Computed values

compound & space group & method & remark & result \\
\hline
Ga$_2$NiCo$_4$Ru & #166 & PET-OMat-S (machine-learned potential) & - & unit cell volume (hexagonal axes, Z = 3) 288.3 Å³ \\
VTa$_2$B$_4$ & #71 & PBEsol & - & unit-cell volume 135.8 Å³; number of atoms in the cell 14 \\
CdYbCs$_2$F$_6$ & #225 & r2SCAN & - & unit cell volume 751.2 Å³; number of formula units Z 4 \\
Pr$_5$As$_4$Te & #71 & r2SCAN & - & conventional cell volume 583.8 Å³; number of formula units Z 2 \\
BiSnAg$_4$ & #216 & HSE06 & - & cell volume 514.3 Å³; number of formula units Z 4 \\
ZnLi$_4$N$_2$ & #166 & r2SCAN & - & unit cell volume (hexagonal axes) 214.2 Å³; number of formula units Z 3 \\
Sn$_2$InCu & #123 & PET-OMat-S (machine-learned potential) & - & volume of the unit cell (4 atoms) 93.26 Å³; volume per atom 23.32 Å³ \\
cubic SrF2 & Fm-3m & PBEsol+D3(BJ) & - & unit-cell volume (Z = 4) 188.2 Å³ \\
Ca3AsBr3 & Pm-3m & r2SCAN & - & volume of the conventional unit cell (7 atoms) 208.4 Å³ \\
NiRu$_4$Hf$_5$ & #123 & PBEsol & - & unit cell volume (10 atoms) 163.3 Å³ \\
rock-salt SnTe & Fm-3m & PBEsol & - & unit-cell volume (8 atoms) 249.0 Å³; volume per atom 31.12 Å³ \\
scandium niobate & #65 & PBEsol & - & unit cell volume (Z = 2) 141.3 Å³ \\
potassium hexafluoroiridate(IV) & #164 & MACE-MPA-0 (machine-learned potential) & - & unit cell volume (9 atoms) 147.1 Å³ \\
HfNa$_2$SO$_6$ & #148 & HSE06 & - & conventional cell volume (hexagonal axes, Z = 3) 299.9 Å³; volume per atom 9.997 Å³ \\
FeCrSrP$_2$ & #119 & LDA & doubtful: it relaxed to a cell whose proportions differ from the given one's by over 8% & cell volume V 159.8 Å³; number of atoms in the cell 10; volume per atom 15.98 Å³ \\
SnRbF$_3$ & #31 & rev-vdW-DF2 & - & unit-cell volume (Z = 2) 203.8 Å³ \\
RhCa$_2$ & #140 & HISS & - & cell volume V (Z = 4) 313.5 Å³ \\
SrBaGe$_2$O$_6$ & #225 & PBEsol & - & unit-cell volume 459.6 Å³; number of formula units Z 4 \\
MnCoBa$_2$O$_6$ & #186 & r2SCAN+U & - & unit-cell volume 252.0 Å³; number of formula units Z 2 \\
antimony tribromide & #148 & r2SCAN+rVV10 & - & volume of the unit cell (hexagonal axes) 849.4 Å³; number of atoms in the cell 24; volume per atom 35.39 Å³ \\
beta-lithium aluminide & #227 & r2SCAN & - & conventional cell volume 255.4 Å³; number of formula units Z 8 \\
MoRuCo & Amm2 & MACE-MPA-0 (machine-learned potential) & - & cell volume V (Z = 4) 160.8 Å³ \\
Pb$_2$Zn$_2$SSe$_3$ & #156 & HSE06 & - & unit cell volume (8 atoms) 233.4 Å³; volume per atom 29.18 Å³ \\
Al$_4$Ag$_3$CuTa$_4$ & #10 & PBEsol & - & unit cell volume 186.7 Å³; number of formula units Z 1 \\
ZnPb$_2$SSe$_2$ & #8 & LDA & - & unit-cell volume (12 atoms) 298.6 Å³; volume per atom 24.88 Å³ \\
Cu$_2$KTe$_2$ & #139 & PBEsol & - & unit cell volume (10 atoms) 247.7 Å³ \\
Tl$_2$RbGd$_3$S$_6$ & #12 & r2SCAN & - & volume of the unit cell (Z = 2) 652.8 Å³ \\
TeI2 & P42/mnm & rev-vdW-DF2 & - & unit cell volume (6 atoms) 283.0 Å³; volume per atom 47.17 Å³ \\
Sr2Mg4Pt2SnPb & Amm2 & N12 & - & conventional cell volume 489.2 Å³; number of atoms in the cell 20 \\
V$_7$Ba$_8$O$_{22}$ & #166 & r2SCAN & - & cell volume V (hexagonal axes, 111 atoms) 1661 Å³ \\
AgSrAs & #194 & CHGNet 0.3.0 (machine-learned potential) & - & volume of the unit cell 151.7 Å³; number of atoms in the cell 6 \\
Mn$_2$CaAs$_2$ & #164 & r2SCAN+rVV10 & - & volume of the unit cell (Z = 1) 106.2 Å³ \\